First-principles data

Calculations on NaMgBO3 (space group C2/c) with a learned potential, harmonic, on a structure that the potential relaxed and DFT didn't yield a lowest optical phonon at Γ (negative if imaginary) by a learned potential of 74 cm⁻¹, a highest phonon at Γ without the LO shift by a learned potential of 1282 cm⁻¹, a lowest phonon among the waves that double the cell (negative if imaginary) by a learned potential of 10 cm⁻¹, a most imaginary phonon (negative, or 0 if there is none) by a learned potential of 0 cm⁻¹, a top of the phonon spectrum by a learned potential of 1449 cm⁻¹ and a mean phonon frequency by a learned potential of 484 cm⁻¹.

Calculations on CoSbO2(PO4) (space group P-1) with PET-OMat, harmonic, on a structure that the potential relaxed and DFT didn't yield a lowest optical phonon at Γ (negative if imaginary) by a learned potential of 76 cm⁻¹, a highest phonon at Γ without the LO shift by a learned potential of 1122 cm⁻¹, a lowest phonon among the waves that double the cell (negative if imaginary) by a learned potential of 45 cm⁻¹, a most imaginary phonon (negative, or 0 if there is none) by a learned potential of 0 cm⁻¹, a top of the phonon spectrum by a learned potential of 1189 cm⁻¹ and a mean phonon frequency by a learned potential of 426 cm⁻¹.

With a learned potential, harmonic, on a structure that the potential relaxed and DFT didn't, we obtain for ordered Cd0.5Zn0.5S (space group P-4m2) a lowest optical phonon at Γ (negative if imaginary) by a learned potential of 70 cm⁻¹, a highest phonon at Γ without the LO shift by a learned potential of 317 cm⁻¹, a lowest phonon among the waves that double the cell (negative if imaginary) by a learned potential of 46 cm⁻¹, a most imaginary phonon (negative, or 0 if there is none) by a learned potential of 0 cm⁻¹, a top of the phonon spectrum by a learned potential of 335 cm⁻¹ and a mean phonon frequency by a learned potential of 199 cm⁻¹.

With a learned potential, harmonic, on a structure that the potential relaxed and DFT didn't, we obtain for Zr8NbPb3C6 (space group P63/mcm) (element: Pb) a lowest optical phonon at Γ (negative if imaginary) by a learned potential of 39 cm⁻¹, a highest phonon at Γ without the LO shift by a learned potential of 620 cm⁻¹, a lowest phonon among the waves that double the cell (negative if imaginary) by a learned potential of 25 cm⁻¹, a most imaginary phonon (negative, or 0 if there is none) by a learned potential of 0 cm⁻¹, a top of the phonon spectrum by a learned potential of 627 cm⁻¹ and a mean phonon frequency by a learned potential of 305 cm⁻¹.

With PET-OMat, harmonic, on a structure that the potential relaxed and DFT didn't, we obtain for Au2RuMoO6 (space group P3) a lowest optical phonon at Γ (negative if imaginary) by a learned potential of 17 cm⁻¹, a highest phonon at Γ without the LO shift by a learned potential of 931 cm⁻¹, a lowest phonon among the waves that double the cell (negative if imaginary) by a learned potential of 7 cm⁻¹, a most imaginary phonon (negative, or 0 if there is none) by a learned potential of 0 cm⁻¹, a top of the phonon spectrum by a learned potential of 944 cm⁻¹ and a mean phonon frequency by a learned potential of 321 cm⁻¹.

With PET-MAD, harmonic, on a structure that the potential relaxed and DFT didn't, we obtain for Cu2Hg2SiSe5 (space group P-4) a lowest optical phonon at Γ (negative if imaginary) by a learned potential of 10 cm⁻¹, a highest phonon at Γ without the LO shift by a learned potential of 394 cm⁻¹, a lowest phonon among the waves that double the cell (negative if imaginary) by a learned potential of 6 cm⁻¹, a most imaginary phonon (negative, or 0 if there is none) by a learned potential of 0 cm⁻¹, a top of the phonon spectrum by a learned potential of 403 cm⁻¹ and a mean phonon frequency by a learned potential of 144 cm⁻¹.